DFT results

* trigonal In4NSb3 (space group P3m1, No. 156): M06-SX theoretical bandgap 0.00 eV
* tetragonal B2NP (space group P-4m2, No. 115), 4 GPa: PBE0 theoretical bandgap 2.09 eV
* rhombohedral BaZrO3 (BZO) (space group R-3, No. 148): G0W0 with spin-orbit coupling theoretical bandgap 6.29 eV; vs experimental value: BaZrO3 (cubic perovskite, Pm-3m): band gap = 5.3 eV
* rhombohedral AgCeSeTe (space group R-3m, No. 166): r²SCAN+rVV10 theoretical bandgap 0.82 eV
* rhombohedral CdCN2 (cadmium carbodiimide) (space group R-3m, No. 166), (10-10) surface, 4.1 Å thick: GGA-PBEsol theoretical bandgap 0.00 eV
* AgSnF6 (space group P-1): GW (G0W0 from r²SCAN) theoretical bandgap 3.80 eV
* tetragonal O4ThTi (space group I41/a, No. 88): HSE theoretical bandgap 5.45 eV
* triclinic Br6I2PdRb (space group P1, No. 1): HSE theoretical bandgap 1.07 eV